First-principles data

Mg4Te2I3Br (space group Cm, no. 8) by HSE06+D3(BJ) (remark: without LO-TO splitting) → ω_max(Γ) 307 cm^-1
MgCu2B2 (space group I4/mmm, no. 139) by DFT (PBEsol) (remark: without LO-TO splitting) → ω_max(Γ) 875 cm^-1
Ga2Sb (space group P63/mmc), -1.2% uniaxial strain along [0001] by PET-OMAD-S (machine-learned potential) (remark: without LO-TO splitting) → ω_max(Γ) 129 cm^-1
Mo3Ta5 (space group P4/mmm) by PET-OMat-S (machine-learned potential) (remark: without LO-TO splitting) → ω_max(Γ) 220 cm^-1
TaPt2 (space group Immm, no. 71), +2.4% shear strain between [100] and [010] by HSE06 hybrid DFT (remark: without LO-TO splitting) → ω_max(Γ) 175 cm^-1
Cd2Al2Se5 (space group P-3m1, no. 164) by rVV10 (remark: without LO-TO splitting) → ω_max(Γ) 434 cm^-1
Mg2IrCuO6 (space group R3, no. 146) by PET-OMat-S (machine-learned potential) (remark: without LO-TO splitting) → ω_max(Γ) 629 cm^-1
Zn2Mn3O8 (space group C2/m) by r2SCAN+U (remark: without LO-TO splitting) → ω_max(Γ) 721 cm^-1
K2Mo3O10 (space group C2/c, no. 15) by r2SCANh (remark: without LO-TO splitting) → ω_max(Γ) 1012 cm^-1
La6O8Se (space group R-3, no. 148) by r2SCAN meta-GGA (remark: without LO-TO splitting) → ω_max(Γ) 474 cm^-1
F (space group R-3m, no. 166), at 6 GPa by rVV10 (remark: without LO-TO splitting) → ω_max(Γ) 889 cm^-1
MoN2 (space group P-6m2, no. 187), -3% biaxial strain in the (0001) plane, other dimensions held by PET-MAD-S 1.6 (machine-learned potential) (remark: without LO-TO splitting) → ω_max(Γ) 1553 cm^-1